formula, symmetry, method, unit cell volume (12 atoms) [Å³]
wolframite-type MgMoO4, P2/c, r2SCAN0, 127.8